DFT results

We ran r2SCAN+rVV10 on LiNbSeS (space group P63mc) and found that its unit cell volume is 135.0 Å³ and its number of formula units Z is 2.
We ran LDA on C3 Nb2 Ti1 (space group Immm) and found that its unit cell volume is 125.2 Å³, its number of atoms in the cell is 12 and its volume per atom is 10.43 Å³.
When Au8 Mg2 Sc1 (space group C2/m) is calculated with r²SCAN, the unit cell volume is 386.1 Å³, the number of formula units Z is 2 and the volume per atom is 17.55 Å³.
When Na2 Nb1 Te5 Ti2 (space group Pmm2) is calculated with r²SCAN, the unit cell volume (Z = 2) is 512.2 Å³.
We ran r2SCAN+rVV10 on Ag1 Al2 Li1 S4 (space group P21) and found that its unit cell volume (Z = 2) is 325.4 Å³.
We ran optPBE-vdW on C5 Ta2 Ti2 W1 (space group P3m1) and found that its unit cell volume (Z = 1) is 111.9 Å³ and its volume per atom is 11.19 Å³.
We ran r²SCAN on TaNbS5 (space group P21/m) and found that its unit cell volume (Z = 2) is 405.4 Å³.
We ran HSE06 on Ho2SeS2 (space group Fddd) and found that its unit cell volume is 2124 Å³ and its number of atoms in the cell is 80.
We ran PET-OMat-S (machine-learned potential) on Fe1 La3 O6 (space group Cmc21) and found that its unit cell volume is 643.6 Å³ and its number of atoms in the cell is 40.
When Br1 C2 I1 Lu2 (space group Cm) is calculated with r2SCAN+rVV10, the unit cell volume (12 atoms) is 257.5 Å³.
When C18H10Cl2N2O4 (space group P21/c) is calculated with SCAN+rVV10, the unit cell volume (72 atoms) is 692.1 Å³.
We ran r²SCAN on Hf2Ge3Sb (space group P4mm) and found that its unit cell volume is 117.8 Å³, its number of formula units Z is 1 and its volume per atom is 19.63 Å³.
We ran PBE+D3 on BaEu2ZnO5 (space group Pnma) and found that its unit cell volume is 521.6 Å³ and its number of atoms in the cell is 36.
We ran r²SCAN on C9 Rb1 (space group P63/mmc) and found that its unit cell volume is 538.4 Å³ and its number of atoms in the cell is 40.
When Ba2 Hg1 P2 (space group I4/mmm) is calculated with PET-OMat-S (machine-learned potential), the unit cell volume is 362.4 Å³ and the number of formula units Z is 2.
We ran revPBE on calcite-type CdCO3 and found that its unit cell volume (hexagonal axes, Z = 6) is 371.3 Å³.
We ran r²SCAN on Ba1 I1 N1 Na2 (space group P4/mmm) and found that its unit cell volume (Z = 1) is 134.3 Å³.
When BaLa2Cu (space group R-3m) is calculated with PBEsol, the unit cell volume (hexagonal axes) is 416.8 Å³ and the number of formula units Z is 3.
When Cu1 Pd9 Sc2 (space group P4/mmm) is calculated with r²SCAN, the unit cell volume is 182.4 Å³, the number of atoms in the cell is 12 and the volume per atom is 15.20 Å³.
When Bi3 La2 Sn3 (space group Pmmm) is calculated with r2SCAN+rVV10, the unit cell volume (Z = 1) is 233.3 Å³.
We ran r²SCAN on ordered Mg0.75Cd0.125Zn0.125 (space group I4/mmm) and found that its unit cell volume (16 atoms) is 335.9 Å³.
When Mo1 Ru1 (space group Pmma) is calculated with r²SCAN, the unit cell volume (4 atoms) is 58.46 Å³.
When Al4AsSb3 (space group Pmm2) is calculated with rMS-RPBEl, the unit cell volume is 227.1 Å³ and the number of formula units Z is 1.
We ran r2SCAN+rVV10 on Br8 Hg1 Li3 Tl3 (space group R-3m) and found that its unit cell volume (hexagonal axes) is 1284 Å³ and its number of atoms in the cell is 45.